DFT results

We ran TM on MgZnCu2N [P4/mmm, no. 123] and found that its unit-cell volume (Z = 1) is 66.05 Å³ and its volume per atom is 13.21 Å³.

We ran r²SCAN on Y3GaO6 [Cmc21, no. 36] and found that its unit-cell volume (40 atoms) is 530.4 Å³.

When SbAs3S2Se4 [Cm, no. 8] is calculated with PET-OMat-S+D3(BJ) (machine-learned potential), the unit-cell volume is 455.7 Å³ and the number of formula units Z is 2.

We ran LAK on L12 Pt3In and found that its unit-cell volume is 68.04 Å³ and its number of formula units Z is 1.

We ran GGA-PBEsol on CaAl2Se2S2 [P-4, no. 81] and found that its unit-cell volume (14 atoms) is 333.2 Å³.

We ran r²SCAN on BaSrCaMoO6 [F-43m] and found that its unit-cell volume is 579.3 Å³ and its number of atoms in the cell is 40.

We ran r2SCAN+rVV10 on Zn2Al3Sb3Te2 [C2, no. 5] and found that its unit-cell volume is 576.0 Å³ and its number of formula units Z is 2.

We ran PET-OMat-S (machine-learned potential) on Al4As3P [P63mc, no. 186] and found that its unit-cell volume is 365.2 Å³ and its number of formula units Z is 2.

When InBiTe2 [Cm, no. 8] is calculated with HSE, the unit-cell volume (Z = 2) is 281.2 Å³.

We ran r²SCAN on monoclinic Ga2S3 [Cc] and found that its unit-cell volume is 436.8 Å³ and its number of atoms in the cell is 20.

When SrLaZn2Sb2 [P-3m1] is calculated with GGA-PBEsol, the unit-cell volume is 157.0 Å³ and the number of atoms in the cell is 6.

We ran MS-PBEl on HfNbRuZn [I4/mmm] and found that its unit-cell volume is 264.2 Å³ and its number of formula units Z is 4.

We ran r2SCAN+SOC on Pt2Au [Fd-3m, no. 227] and found that its unit-cell volume is 408.1 Å³ and its number of atoms in the cell is 24.

We ran PET-OMAD-S (machine-learned potential) on V4Mo3 [R-3m] and found that its unit-cell volume (hexagonal axes, Z = 3) is 291.6 Å³.

We ran r²SCAN on NaBaAlH6 [F-43m, no. 216] and found that its unit-cell volume is 454.3 Å³, its number of formula units Z is 4 and its volume per atom is 12.62 Å³.

We ran WC on silicon(IV) oxide [I-42d, no. 122] and found that its unit-cell volume (Z = 4) is 167.3 Å³.

We ran r²SCAN on Y4Pt3 [I-43d, no. 220] and found that its unit-cell volume (Z = 4) is 661.9 Å³.

When BaSr3Bi2O [I4mm, no. 107] is calculated with HSE, the unit-cell volume (14 atoms) is 464.4 Å³ and the volume per atom is 33.17 Å³.

We ran PET-OMat-S (machine-learned potential) on TaCdAg [P4/nmm, no. 129] and found that its unit-cell volume is 112.7 Å³, its number of atoms in the cell is 6 and its volume per atom is 18.78 Å³.

We ran SevenNet-0 (machine-learned potential) on K3BiNb2O9 [P4mm, no. 99] and found that its unit-cell volume is 210.6 Å³ and its number of formula units Z is 1.

We ran GGA-PBEsol on Zr2PdAl3 [R-3m] and found that its unit-cell volume (hexagonal axes, 18 atoms) is 306.4 Å³.

We ran r2SCAN+U on CuCo2AuO4 [P-6m2, no. 187] and found that its unit-cell volume is 83.44 Å³ and its number of formula units Z is 1.

We ran GGA-PBEsol on Nb6CN5 [Amm2, no. 38] and found that its unit-cell volume (24 atoms) is 272.5 Å³ and its volume per atom is 11.36 Å³.

We ran r²SCAN on AgBi11Ta4O28 [P1, no. 1] and found that its unit-cell volume is 653.8 Å³ and its number of atoms in the cell is 44.